Simulation summary

Eliashberg theory (on r2SCAN's linear response, with PBEsol's spin-orbit correction) predicts that Zr6ZnSb2 (P-62m) (spin-orbit: if heavy) has a superconducting critical temperature Tc from the isotropic Eliashberg equations of 0.0 K, an anisotropic Eliashberg Tc with the r2SCAN functional (incl. SOC correction, if any) of 0.0 K, an electron-phonon coupling constant λ of 0.21, a r2SCAN logarithmically averaged phonon energy ħω_log, with the spin-orbit coupling correction if any of 15.8 meV, a Sommerfeld coefficient γ (r2SCAN, SOC-corrected where applicable) of 10.92 mJ/(mol K²) and a λ⟨ω²⟩ (r2SCAN, with any SOC correction) of 68 meV².